DFT results

ThCr2Si2-type SmIr2Si2 by DFT-r2SCAN (remark: 4f moments left out) => net moment per formula unit 0.00 μB
TiV2I6 [P-3m1] by r²SCAN+U+rVV10 (remark: the magnetic order is undecided) => net moment per formula unit 0.00 μB